First-principles data

crystal, symmetry, functional, remark, total spin moment [μB/formula unit]
WCoAs8, P-31c, DFT-PBE, -, 0.00
Mg3W2Cl12, P-31m, r2SCAN+U, -, 0.00
rutile vanadium dioxide, "P42/mnm, tetragonal", DFT (LDA), -, 0.87
GdFe2Si2 (gadolinium iron silicide), "I4/mmm, tetragonal", DFT-r2SCAN, -, 12.09
Mg4InPSe4, "P63mc, hexagonal", r2SCAN+rVV10, -, 0.00
TiIrAg2 intermetallic, "P4/mmm, tetragonal", HSE12s, another spin order may be lower, 1.10
NaBa4Nb3O12 (sodium barium niobium oxide), "R3m, rhombohedral", DFT-r2SCAN, -, 0.00
LaPd6Si3 (lanthanum palladium silicide), "P63mc, hexagonal", DFT-r2SCAN, -, 0.00
Al6Ta2WO9 (aluminum tantalum tungsten oxide), "P321, trigonal", DFT-r2SCAN, -, 0.00
TiAl2NbCo8, P3m1, DFT (LDA), another spin order may be lower, 3.21
In2Ga3N5 (indium gallium nitride), "C2, monoclinic", DFT-r2SCAN, -, 0.00
SrV2Ta2O9 (strontium vanadium tantalum oxide), "Cmc21, orthorhombic", DFT-r2SCAN, another spin order may be lower, 4.00
CaAl2Si2O8 (CAS2), "P-4, tetragonal", DFT-r2SCAN, -, 0.00
Hf5NbS8, Pm, DFT-r2SCAN, the magnetic order is undecided, 0.16
MgCuGa2, Cmcm, DFT-r2SCAN, -, 0.00
EuNi2As2 (europium nickel arsenide), "I4/mmm, tetragonal", DFT-PBE, -, 0.00